{"compound": "Ba2Cd2I", "space_group": "P6_3/mmc", "method": "r²SCAN+rVV10", "net magnetic moment [μB/formula unit]": 0.00}
{"compound": "rubidium germanium iodide", "space_group": "Cc", "method": "r²SCAN+rVV10", "total magnetic moment [μB per formula unit]": 0.00}
{"compound": "Lu3O4Cl", "space_group": "R-3m", "method": "HSE06 hybrid DFT", "total magnetic moment [μB per formula unit]": 0.00}
{"compound": "ScMnSe3", "space_group": "Pnma", "method": "HSE06 hybrid DFT", "remark": "another spin order may be lower", "magnetic moment [μB/formula unit]": 4.00}
{"compound": "hübnerite (manganese tungstate)", "method": "r2SCAN meta-GGA", "total spin moment [μB/formula unit]": 0.00}
{"compound": "MnCo2Al3", "space_group": "P4/mmm", "method": "DFT-LDA", "remark": "other calculations of this phase find no net moment", "total magnetic moment per formula unit [μB]": 1.80}
{"compound": "K2PbPuCl8", "space_group": "Pmmm", "method": "r²SCAN+rVV10", "total spin moment [μB per formula unit]": 4.00}
{"compound": "Y4As3", "space_group": "R-3m", "method": "r²SCAN+rVV10", "magnetic moment [μB/formula unit]": 0.00}